First-principles data

1. Zr2NiRuSb2 (I-42d): DFT-r2SCAN slope of E<sub>g</sub> versus pressure -1.8 meV/GPa, computed band gap volume deformation potential 0.25 eV, computed direct band gap deformation potential ∂E<sub>g</sub>,dir/∂ln V 0.19 eV, bulk modulus under hydrostatic loading 142 GPa
2. Bi3InO7 (C2221): DFT-r2SCAN slope of E<sub>g</sub> versus pressure 9.5 meV/GPa, computed band gap volume deformation potential -1.12 eV, computed direct band gap deformation potential ∂E<sub>g</sub>,dir/∂ln V -1.39 eV, bulk modulus under hydrostatic loading 117 GPa
3. tetragonal lanthanum palladium nitride (La<sub>2</sub>PdN<sub>2</sub>) (I4/mmm, #139): DFT-r2SCAN slope of E<sub>g</sub> versus pressure 8.8 meV/GPa, computed band gap volume deformation potential -1.02 eV, computed direct band gap deformation potential ∂E<sub>g</sub>,dir/∂ln V -1.02 eV, bulk modulus under hydrostatic loading 116 GPa
4. cubic CaCu<sub>3</sub>Ga<sub>2</sub>Sb<sub>2</sub>O<sub>12</sub> (Pn-3, #201): DFT-r2SCAN slope of E<sub>g</sub> versus pressure 6.5 meV/GPa, computed band gap volume deformation potential -1.34 eV, computed direct band gap deformation potential ∂E<sub>g</sub>,dir/∂ln V -7.72 eV, relative change in magnetic moment per unit volumetric strain, (dM/M)/(dV/V) 0.04, bulk modulus under hydrostatic loading 208 GPa
5. monoclinic hafnium vanadium oxide (HfVO<sub>4</sub>) (P2/c, #13): r2SCAN+U slope of E<sub>g</sub> versus pressure -3.0 meV/GPa, computed band gap volume deformation potential 0.72 eV, computed direct band gap deformation potential ∂E<sub>g</sub>,dir/∂ln V 0.88 eV, relative change in magnetic moment per unit volumetric strain, (dM/M)/(dV/V) 0.40, bulk modulus under hydrostatic loading 242 GPa
6. YTaO4 (P21/c): DFT-r2SCAN slope of E<sub>g</sub> versus pressure 1.4 meV/GPa, computed band gap volume deformation potential -0.21 eV, bulk modulus under hydrostatic loading 146 GPa
7. monoclinic Cs<sub>3</sub>VO<sub>3</sub>Se (P2<sub>1</sub>/m, #11): r2SCAN+rVV10 slope of E<sub>g</sub> versus pressure 2.9 meV/GPa, computed band gap volume deformation potential -0.07 eV, computed direct band gap deformation potential ∂E<sub>g</sub>,dir/∂ln V -0.07 eV, bulk modulus under hydrostatic loading 24.9 GPa
8. monoclinic MgP<sub>4</sub>O<sub>11</sub> (P2<sub>1</sub>/c, #14): DFT-r2SCAN slope of E<sub>g</sub> versus pressure 57.5 meV/GPa, computed band gap volume deformation potential -2.42 eV, computed direct band gap deformation potential ∂E<sub>g</sub>,dir/∂ln V -2.68 eV, bulk modulus under hydrostatic loading 42.0 GPa